DFT results

Task: estimate the HSEsol result for RbK2AlP2 (Ibam).
Answer: calculated minimum direct energy gap 1.34 eV, crystal density 2.37 g/cc and ΔE vs. competing phases 22 meV atom⁻¹

Q: What does r2SCAN+U give for In3Cr4F12 (R-3m)?
A: The calculated minimum direct energy gap is 0.78 eV.

Task: estimate the HSE result for Cd3Ga4MoO12 (Ia-3).
Answer: calculated minimum direct energy gap 2.94 eV

Q: What does HSE give for TaTl3Po4 (I-43m)?
A: The calculated minimum direct energy gap is 1.68 eV.